Computed values

[HSE06+D3(BJ)] Sn2HfS6 in R-3, #148, at a pressure of 1 GPa (remark: without LO-TO splitting): highest zone-center phonon frequency = 348 cm-1
[DFT-r2SCAN] Fe5Sc2SiB2 in Pbam, #55: electrons per atom (filled shells, B 2p) = 2.8, band centre from the Fermi level (filled shells, B 2p) = -3.68 eV